With HSE06+BSE, we obtain for MgIn2GeO6 (R-3, #148) a refractive index at 589 nm including excitonic effects of 2.110.